{"compound": "Ag2HgGeS4", "space_group": "I-4", "method": "r2SCAN+rVV10", "V/N [Å³/atom]": 22.8}
{"compound": "TiTa2NbS8", "space_group": "#10", "method": "rVV10", "V/N [Å³/atom]": 19.9}
{"compound": "Pd8TeS", "space_group": "#81", "system": "(001) biaxial strain, ε = -2.4%", "method": "HSE06", "V/N [Å³/atom]": 15.7}
{"compound": "Ti4ZnGa3", "space_group": "Fmmm", "method": "r2SCAN", "V/N [Å³/atom]": 15.4}